Q: What does PBE0 give for interstitial O next to interstitial O in cubic Y2O3 (Ia-3)?
A: The binding energy for Oᵢ• + Oᵢ• -> (Oᵢ–Oᵢ)•• (positive = bound) is -0.21 eV, the binding energy for Oᵢ× + Oᵢ• -> (Oᵢ–Oᵢ)• (positive = bound) is 0.19 eV, the binding energy for Oᵢ× + Oᵢ× -> (Oᵢ–Oᵢ)× (positive = bound) is 0.09 eV and the binding energy for Oᵢ′′ + Oᵢ× -> (Oᵢ–Oᵢ)′′ (positive = bound) is 0.35 eV.